Task: estimate the PET-OMAD-S+D3(BJ) (machine-learned potential) result for CdHgS2 in P3m1 (2 + 2 superlattice).
Answer: volume 24.3 Å³ per atom

Q: What does diffusion Monte Carlo on cohesion (with LDA's fixed nodes) give for MgSi₂B₁₂ in Cmc2₁, No. 36?
A: The cohesive energy by diffusion Monte Carlo is 5.64 eV per atom.

Task: estimate the r2SCAN result for CaZnF4 in I41/amd.
Answer: highest polar longitudinal frequency 583 cm-1

Q: What does r2SCAN+U give for Pu3I3Cl5 in P-62m?
A: The net magnetic moment is 1.45 μB per atom.

Task: estimate the r2SCAN+rVV10 result for Ba₆SeS₃Br₂ in C2/m, No. 12.
Answer: electrons per atom (filled shells, Br 4p) 5.8 and band centre from the Fermi level (filled shells, Br 4p) -6.27 eV

Q: What does r2SCAN+rVV10 give for the (111) facet of TlGeTe₂ in I4/mcm, No. 140?
A: The surface energy is 0.34 J/m².

Q: What does r2SCAN give for La5GeSi2 in I4/mcm?
A: The electrons per atom (filled shells, La 5d) is 2.2, the band centre from the Fermi level (filled shells, La 5d) is -1.58 eV, the electrons per atom (filled shells, La 4f) is 0.1, the band centre from the Fermi level (filled shells, La 4f) is -1.27 eV, the electrons per atom (filled shells, Ge 4s) is 1.4 and the band centre from the Fermi level (filled shells, Ge 4s) is -7.93 eV.

Q: What does r2SCAN give for PdPt₂B₂ in Cc, No. 9?
A: The states at Fermi level with spin-orbit coupling is 0.14 per eV per atom.

Q: What does r2SCAN+D3(BJ) give for indium(III) antimonide (InSb) in P4/nmm, No. 129?
A: The lowest optical phonon at the zone centre (negative if imaginary) is 48.08 cm⁻¹.

Task: estimate the r2SCAN+rVV10 result for LaBi₅O₉ in Cm, No. 8 (remark: has imaginary modes).
Answer: most imaginary phonon frequency -129 cm-1, highest phonon frequency 625 cm-1 and highest longitudinal phonon frequency at gamma 625 cm-1

Q: What does r2SCAN give for Sr₅Ir₃O₁₂ in P6̄2m, No. 189?
A: The mean on site force constant (Sr) is 132 N/m, the mean on site force constant (Ir) is 547 N/m and the mean on site force constant (O) is 182 N/m.

Q: What does r2SCAN+rVV10 give for glassy 50HfO₂·36.4ZrO₂·9.1Al₂O₃·4.5Ta₂O₅ (remark: a learned potential made the glass; this method failed its lab check; its conductivities tend to be low)?
A: The Allen-Feldman thermal conductivity (600 K) is 1.04 W/(m K).